First-principles data

compound, symmetry, system, method, remark, "smaller of the magnetic-ion shares of the valence and conduction band edge states in DMFT, taken as 0 when no gap exists or a wide band sets it [%]"
AuC5Co2Ti5, No. 51, "double counting: fixed, bands: pbesol, kelvin: 600", PBEsol+DMFT at 600 K with a fixed double counting, -, 0.00
Fe3InSn2, No. 191, -, r2SCAN+DMFT at 600 K with a fixed double counting, -, 0.00
beta-SeTi2, -, -, PBEsol+DMFT at 600 K with a fixed double counting, -, 0.00
Co3Er2Fe14, No. 166, "double counting: fixed, kelvin: 600", PBEsol+DMFT at 600 K with a fixed double counting, 4f levels left out, 0.00
BMnTc2, No. 63, "double counting: fixed, kelvin: 600", PBEsol+DMFT at 600 K with a fixed double counting, -, 0.00
Co4NbSn2Zr, No. 123, "double counting: fixed, bands: r2scan, kelvin: 600", r2SCAN+DMFT at 600 K with a fixed double counting, -, 0.00
CeGe5Ru, No. 140, -, r2SCAN+DMFT at 600 K with a fixed double counting and no 4f levels on trivalent Ce, -, 0.00
Al3C8V12, No. 193, -, r2SCAN+DMFT at 600 K with a fixed double counting, -, 0.00